Simulation summary

La2Mn2O3S2 (space group I4/mmm, tetragonal), lattice parameters set to La2Fe2O3S2 values / r2SCAN meta-GGA / mean NN distance: 2.312 Å / ⟨d⟩ from the Mn site to its 2 NNs: 2.014 Å
In4GaAs5 (space group Imm2, orthorhombic), -3% [100] uniaxial strain, lateral dimensions fixed / r2SCAN meta-GGA / mean NN distance: 2.542 Å / distance from arsenic to the closest atom in its first coordination shell: 2.447 Å / maximum first-shell bond length around arsenic: 2.632 Å
TiAl2 (100) surface (space group Pmmn, orthorhombic), film thickness 7.7 Å / r2SCAN meta-GGA / mean NN distance: 2.742 Å / film thickness (nucleus to nucleus): 5.991 Å / shortest nearest-neighbor distance: 2.709 Å
NaAlSe2 (space group C2, monoclinic), +2.4% [010] uniaxial strain, lateral dimensions fixed / r2SCAN meta-GGA / mean NN distance: 2.539 Å / distance from aluminum to the closest atom in its first coordination shell: 2.392 Å / maximum first-shell bond length around aluminum: 2.404 Å